First-principles data

| compound | space group | method | remark | enthalpy of formation [eV atom⁻¹] | experiment |
|---|---|---|---|---|---|
| CuGaSeS | Cc | r²SCAN | - | -0.64 | - |
| MgTi3V5O16 | #1 | r²SCAN+U | - | -2.74 | - |
| RbReF6 | #166 | optB86b-vdW | doubtful: it includes the strain energy of another functional's geometry | -2.45 | - |
| LaScGa2 | Fm-3m | GGA-PBEsol | - | -0.56 | - |
| BaSrAg2SbAs | #12 | PET-MAD-S 1.6+D3(BJ) (machine-learned potential) | - | -0.92 | - |
| Hf3TiSe8 | #166 | PET-OMat-S (machine-learned potential) | doubtful: it includes the strain energy of another functional's geometry | -1.27 | - |
| Y2IrAuC | #123 | DFT-LDA | - | -0.72 | - |
| CdI2-type cobalt bromide | - | revTPSS | it relaxed far from the starting structure | -0.39 | formation enthalpy -220.9 kJ/mol (C6, 298 K) |